First-principles data

Q: What does PET-OMat-S (machine-learned potential) give for Fe13 Sn3 (space group Pm-3m, cubic)?
A: The formation energy from the elements is 0.1 eV per atom.

Task: estimate the r2SCAN meta-GGA result for Nb1 Rh6 W1 (space group P-6m2, hexagonal).
Answer: formation energy from the elements -0.4 eV per atom

Q: What does r2SCAN meta-GGA give for As1 O3 Sc1 (space group R3m, rhombohedral)?
A: The formation energy from the elements is -2.5 eV per atom.

Q: What does r2SCAN meta-GGA give for DyGa6 (space group P4/nbm)?
A: The formation energy from the elements is -0.3 eV per atom.

Task: estimate the r2SCAN meta-GGA result for Cu1 Ga5 Mo2 (space group P-4m2, tetragonal).
Answer: formation energy from the elements -0.2 eV per atom

Task: estimate the DFT-LDA result for F1 N2 Rb2 (space group C2/m, monoclinic) (remark: doubtful: it includes the strain energy of another functional's geometry).
Answer: formation energy from the elements -1.3 eV per atom

Task: estimate the r²SCAN+rVV10 result for Au1 Ba2 P1 (space group R-3m, rhombohedral).
Answer: formation energy from the elements -1.0 eV per atom

Task: estimate the r2SCAN meta-GGA result for SrMgPt2Si2 (space group P-3m1).
Answer: formation energy from the elements -0.9 eV per atom

Q: What does DFT-LDA give for galena (PbS)?
A: The formation energy from the elements is -0.6 eV per atom.
Experiment gives PbS (Fm-3m) a formation enthalpy of -100 kJ/mol, or -0.518 eV/atom (298 K).

Task: estimate the r2SCAN meta-GGA result for Fe1 Mn1 Ta1 (space group Imma, orthorhombic).
Answer: formation energy from the elements -0.1 eV per atom

Task: estimate the HSE06 hybrid DFT result for In12 O28 P1 Sb3 (space group C2/m, monoclinic).
Answer: formation energy from the elements -1.6 eV per atom

Q: What does r2SCAN meta-GGA give for C3 Hf2 Ti1 (space group I4/mmm, tetragonal)?
A: The formation energy from the elements is -1.1 eV per atom.

Q: What does r2SCAN meta-GGA give for Al1 Ga2 Ho4 Si2 (space group Cm, monoclinic)?
A: The formation energy from the elements is -0.8 eV per atom.

Task: estimate the DFT (PBEsol) result for Er1 Os2 (space group Fd-3m, cubic).
Answer: formation energy from the elements -0.2 eV per atom

Task: estimate the r2SCAN meta-GGA result for In3 La1 Mg1 Ru1 (space group Pmma, orthorhombic).
Answer: formation energy from the elements -0.5 eV per atom

Task: estimate the RPA@r²SCAN result for Br1 Cs1 F6 (space group R-3m, rhombohedral) (remark: doubtful: it includes the strain energy of another functional's geometry).
Answer: formation energy from the elements -1.4 eV per atom

Q: What does r2SCAN meta-GGA give for Cr22 Mo3 Ni50 (space group P1, triclinic)?
A: The formation energy from the elements is 0.0 eV per atom.

Task: estimate the optB88-vdW result for triclinic CuWO4.
Answer: formation energy from the elements -1.8 eV per atom
Experimentally, it has a formation enthalpy of -1105 kJ/mol (298 K).

Task: estimate the PET-MAD-S 1.6+D3(BJ) (machine-learned potential) result for AuScTe2 (space group I-42d).
Answer: formation energy from the elements -0.7 eV per atom

Task: estimate the r²SCAN+SOC result for Ge3 Te4 (space group R-3m, rhombohedral) (remark: doubtful: it includes the strain energy of another functional's geometry).
Answer: formation energy from the elements 0.0 eV per atom

Q: What does DFT (PBEsol) give for Au3 Fe6 Ir1 Rh2 (space group C2/m, monoclinic)?
A: The formation energy from the elements is 0.1 eV per atom.

Task: estimate the r2SCAN meta-GGA result for Ta3 Te4 (space group C2/m, monoclinic).
Answer: formation energy from the elements -0.3 eV per atom

Q: What does DFT (PBEsol) give for Be3CdS4 (space group P-43m)?
A: The formation energy from the elements is -0.9 eV per atom.

Q: What does optB88-vdW give for PtCl2Br2 (space group P2/m)?
A: The formation energy from the elements is -0.6 eV per atom.

Task: estimate the r²SCAN+rVV10 result for C16H12F5NO2 (space group P21).
Answer: formation energy from the elements -0.4 eV per atom

Q: What does r2SCAN meta-GGA give for Pd3 Rh1 Ti4 (space group P4/mmm, tetragonal)?
A: The formation energy from the elements is -0.6 eV per atom.

Q: What does r2SCAN meta-GGA give for NaTi(CN2)2 (space group Pbcn)?
A: The formation energy from the elements is -0.6 eV per atom.

Task: estimate the r2SCAN meta-GGA result for Cr7 Ti6 (space group R-3m, rhombohedral).
Answer: formation energy from the elements 0.1 eV per atom

Q: What does r2SCAN meta-GGA give for Ru2CuAl3 (space group Cmmm)?
A: The formation energy from the elements is -0.7 eV per atom.

Task: estimate the RPA@r²SCAN result for Ag1 O4 Sb1 Zn1 (space group I-4, tetragonal).
Answer: formation energy from the elements -1.1 eV per atom

Task: estimate the PBE+D3 result for orthorhombic Ca2Ge.
Answer: formation energy from the elements -0.7 eV per atom

Task: estimate the r2SCAN meta-GGA result for C1 Cu1 (space group Immm, orthorhombic) (ISPIN = 1).
Answer: formation energy from the elements 0.8 eV per atom